Computed values

Task: estimate the HSE06 result for a nearest-neighbor Va_N–Ge_Al pair in aluminum nitride.
Answer: net spin moment (charge +3) 1 μB, net spin moment (charge +2) 0 μB, net spin moment (charge +1) 1 μB, net spin moment (charge 0) 0 μB and net spin moment (charge -2) 0 μB

Task: estimate the HSE06 result for CuNbO3 (P-1).
Answer: mean electron effective mass 1.41 m_e

Q: What does PBEsol give for the Sb_Pt defect in PtTl2Cl4Br2 (I4/mmm, #139) (1 in every 4 substituted) (remark: doubtful: the moment doesn't fit the electron count, so bands are partly filled on this k-mesh)?
A: The net spin moment of the cell is 0.778 μB and the largest spin moment on one atom is 0.139 μB.

Task: estimate the r2SCAN result for Cs2TcH9 (P-62m).
Answer: mean electron effective mass 2.20 m_e

Task: estimate the r2SCAN+U result for ZnCoGe2O6 (P-1).
Answer: elastic constant (C44) 55.8 GPa, elastic constant (C55) 52.1 GPa, elastic constant (C66) 50.2 GPa, elastic constant (C14) -5.3 GPa, elastic constant (C15) -25.5 GPa and elastic constant (C16) -29.8 GPa

Q: What does r2SCAN give for Sn2PdBa (Cmcm, #63)?
A: The interband ε2 (0.5 eV) is 41, the interband ε2 (0.75 eV) is 25, the interband ε2 (1 eV) is 19, the interband ε2 (1.25 eV) is 14, the interband ε2 (1.5 eV) is 13 and the interband ε2 (2 eV) is 11.

Q: What does r2SCAN give for LaAg3Ga2 (Cmmm)?
A: The width of hyperbolic range is 0.00 eV and the mean interband ε2 from 800 to 2500 nm is 29.

Q: What does r2SCAN with HSE06 band edges give for C on O's site in Sr2GeO4 (Fddd) (in the growth that favours it most) (remark: further charges may be stable)?
A: The formation energy with Fermi level at valence band top (charge +4) is -3.86 eV, the formation energy with Fermi level at valence band top (charge +3) is -2.60 eV, the formation energy with Fermi level at valence band top (charge +1) is 1.63 eV, the formation energy with Fermi level at valence band top (charge 0) is 4.62 eV and the formation energy with Fermi level at valence band top (charge -1) is 8.32 eV.